{"compound": "Si7C5", "space_group": "P31m", "method": "DFT-r2SCAN", "mean linear thermal expansivity at room temperature [10⁻⁶/K]": 2.599, "mean Gruneisen parameter ⟨γ⟩ (300 K)": 0.692, "Cp(300 K) [J/(mol K)]": 180.0, "S_298.15 [J/(mol K)]": 122.5}
{"compound": "CaCd2C3N6", "space_group": "C2/m", "method": "DFT-r2SCAN", "mean linear thermal expansivity at room temperature [10⁻⁶/K]": 9.462, "mean Gruneisen parameter ⟨γ⟩ (300 K)": 1.118, "Cp(300 K) [J/(mol K)]": 208.2, "S_298.15 [J/(mol K)]": 237.8}
{"compound": "CoPtSi4", "space_group": "P4/mmm", "method": "DFT-r2SCAN", "mean linear thermal expansivity at room temperature [10⁻⁶/K]": 8.243, "mean Gruneisen parameter ⟨γ⟩ (300 K)": 1.748, "Cp(300 K) [J/(mol K)]": 130.62, "S_298.15 [J/(mol K)]": 135.42}
{"compound": "Ga4As3P", "space_group": "Cm", "method": "DFT-r2SCAN", "mean linear thermal expansivity at room temperature [10⁻⁶/K]": 5.522, "mean Gruneisen parameter ⟨γ⟩ (300 K)": 0.735, "Cp(300 K) [J/(mol K)]": 183.36, "S_298.15 [J/(mol K)]": 245.12}